We ran r²SCAN on Rb2Pb2Ge2O7 (P-3m1) and found that its 4p orbital population per Rb atom (occupied states) is 6.0, its occupied Rb 4p band centre relative to the VBM is -8.68 eV, its 6s orbital population per Pb atom (occupied states) is 1.6, its occupied Pb 6s band centre relative to the VBM is -5.20 eV, its 6p orbital population per Pb atom (occupied states) is 1.2 and its occupied Pb 6p band centre relative to the VBM is -2.04 eV.
We ran r²SCAN on CsRe(CN)3 (Fm-3m) and found that its 5p orbital population per Cs atom (occupied states) is 6.0, its cesium 5p band centre (filled states only, Fermi level at zero) is -9.54 eV, its 5d orbital population per Re atom (occupied states) is 5.5, its rhenium 5d band centre (filled states only, Fermi level at zero) is -3.79 eV, its 2p orbital population per C atom (occupied states) is 2.6 and its carbon 2p band centre (filled states only, Fermi level at zero) is -5.53 eV.
When Sc3Cu2Ag (P4/mmm) is calculated with r²SCAN, the 3d orbital population per Sc atom (occupied states) is 1.9, the scandium 3d band centre (filled states only, Fermi level at zero) is -1.83 eV, the 3d orbital population per Cu atom (occupied states) is 9.7, the copper 3d band centre (filled states only, Fermi level at zero) is -3.36 eV, the 4d orbital population per Ag atom (occupied states) is 9.7 and the silver 4d band centre (filled states only, Fermi level at zero) is -5.38 eV.
When V5Fe6Sn (Immm) is calculated with r²SCAN, the 5p orbital population per Sn atom (occupied states) is 3.4 and the tin 5p band centre (filled states only, Fermi level at zero) is -4.14 eV.
We ran r²SCAN on Ti6IrN (P-1) and found that its 3d orbital population per Ti atom (occupied states) is 2.9, its titanium 3d band centre (filled states only, Fermi level at zero) is -1.67 eV, its 5d orbital population per Ir atom (occupied states) is 7.9, its iridium 5d band centre (filled states only, Fermi level at zero) is -3.61 eV, its 2p orbital population per N atom (occupied states) is 4.2 and its nitrogen 2p band centre (filled states only, Fermi level at zero) is -5.31 eV.
When Mg4ZnGa5 (P4/mmm) is calculated with r²SCAN, the 3d orbital population per Zn atom (occupied states) is 10, the zinc 3d band centre (filled states only, Fermi level at zero) is -7.90 eV, the 4s orbital population per Ga atom (occupied states) is 1.6, the gallium 4s band centre (filled states only, Fermi level at zero) is -5.94 eV, the 4p orbital population per Ga atom (occupied states) is 2.7 and the gallium 4p band centre (filled states only, Fermi level at zero) is -3.30 eV.
When Ca3(PO4)2 (R-3m) is calculated with r²SCAN, the 3p orbital population per P atom (occupied states) is 1.0, the occupied P 3p band centre relative to the VBM is -4.80 eV, the 2p orbital population per O atom (occupied states) is 5.2 and the occupied O 2p band centre relative to the VBM is -2.46 eV.
We ran r²SCAN on K2Ca2(CO3)3 (R3) and found that its 3p orbital population per K atom (occupied states) is 6.0, its occupied K 3p band centre relative to the VBM is -12.05 eV, its 2p orbital population per C atom (occupied states) is 1.4, its occupied C 2p band centre relative to the VBM is -5.79 eV, its 2p orbital population per O atom (occupied states) is 4.9 and its occupied O 2p band centre relative to the VBM is -2.93 eV.
When Ba2GeSb4S10 (P42/mbc) is calculated with r2SCAN+rVV10, the 5p orbital population per Ba atom (occupied states) is 6.0, the occupied Ba 5p band centre relative to the VBM is -12.34 eV, the 4s orbital population per Ge atom (occupied states) is 1.2, the occupied Ge 4s band centre relative to the VBM is -10.32 eV, the 4p orbital population per Ge atom (occupied states) is 2.2 and the 5s orbital population per Sb atom (occupied states) is 1.8.
We ran r2SCAN+U on KPu(SO4)2 (P-1) and found that its 3p orbital population per K atom (occupied states) is 6.0, its occupied K 3p band centre relative to the VBM is -12.37 eV, its 6d orbital population per Pu atom (occupied states) is 1.1, its occupied Pu 6d band centre relative to the VBM is -6.02 eV, its 5f orbital population per Pu atom (occupied states) is 5.2 and its occupied Pu 5f band centre relative to the VBM is -0.80 eV.
When C14 HfAl2 (P63/mmc) is calculated with r²SCAN, the 5d orbital population per Hf atom (occupied states) is 3.2, the hafnium 5d band centre (filled states only, Fermi level at zero) is -1.99 eV, the 3p orbital population per Al atom (occupied states) is 2.3 and the aluminum 3p band centre (filled states only, Fermi level at zero) is -4.03 eV.
When CrFePd14 (P4/mmm) is calculated with r²SCAN, the 3d orbital population per Cr atom (occupied states) is 4.8, the chromium 3d band centre (filled states only, Fermi level at zero) is -2.02 eV, the 3d orbital population per Fe atom (occupied states) is 6.3, the iron 3d band centre (filled states only, Fermi level at zero) is -4.15 eV, the 4d orbital population per Pd atom (occupied states) is 9.3 and the palladium 4d band centre (filled states only, Fermi level at zero) is -2.68 eV.
When Rh2Pt (Pnma) is calculated with r²SCAN, the 4d orbital population per Rh atom (occupied states) is 8.2, the rhodium 4d band centre (filled states only, Fermi level at zero) is -2.98 eV, the 5d orbital population per Pt atom (occupied states) is 8.8 and the platinum 5d band centre (filled states only, Fermi level at zero) is -3.99 eV.
We ran r2SCAN+rVV10 on C16H13Cl3N2O3S (P-1) and found that its 2p orbital population per N atom (occupied states) is 3.4, its occupied N 2p band centre relative to the VBM is -4.39 eV, its 3p orbital population per S atom (occupied states) is 3.8, its occupied S 3p band centre relative to the VBM is -3.13 eV, its 3p orbital population per Cl atom (occupied states) is 5.0 and its occupied Cl 3p band centre relative to the VBM is -3.58 eV.
We ran r²SCAN on Mg3AgAu2 (P-3m1) and found that its 4d orbital population per Ag atom (occupied states) is 9.9, its silver 4d band centre (filled states only, Fermi level at zero) is -5.43 eV, its 5d orbital population per Au atom (occupied states) is 9.8 and its gold 5d band centre (filled states only, Fermi level at zero) is -5.08 eV.
We ran r²SCAN on Yb4Os7Ge6 (Im-3m) and found that its 4s orbital population per Ge atom (occupied states) is 1.2, its germanium 4s band centre (filled states only, Fermi level at zero) is -9.08 eV, its 4p orbital population per Ge atom (occupied states) is 2.7 and its germanium 4p band centre (filled states only, Fermi level at zero) is -3.43 eV.